r2SCAN+rVV10 predicts that the barium gallium carbide Ba$_7$Ga$_6$C$_{36}$ (P$\bar{6}$2m, #189) has a mean surface energy of the equilibrium shape of 0.86 J/m², a share of the equilibrium shape on its main form of face of 68 %, a flatness of the equilibrium shape of 5.03, an elongation of the equilibrium shape of 1, a sphericity of the equilibrium shape of 0.64 and a formation energy of a 5 nm particle of -0.041 eV per atom.

r2SCAN+rVV10 gives magnesium dioxide (Pnnm, #58) a mean surface energy of the equilibrium shape of 1.17 J/m², a share of the equilibrium shape on its main form of face of 70 %, a flatness of the equilibrium shape of 1.23, an elongation of the equilibrium shape of 1.05, a sphericity of the equilibrium shape of 0.80 and a formation energy of a 5 nm particle of -1.798 eV per atom.